Simulation summary

GaSbSe2Te (space group R3m, rhombohedral) was studied in PBEsol+D3, where its total density of states (TDOS) at EF equals 0.149 states/eV per atom.
B1 CSi was studied in rev-vdW-DF2, where its total density of states (TDOS) at EF equals 0.165 states/eV per atom and its Fermi velocity averaged over the Fermi surface equals 4.759 10⁵ m/s.